| Formula | Symmetry | Functional | Result |
|---|---|---|---|
| TiNbB₄ | P6/mmm, No. 191 | r2SCAN+rVV10 | unit cell volume (Z = 1) 52.98 Å³ |
| Pb₄SnTe₅ | I4/mmm, No. 139 | PET-OMat-S (machine-learned potential) | conventional cell volume (20 atoms) 699.9 Å³ |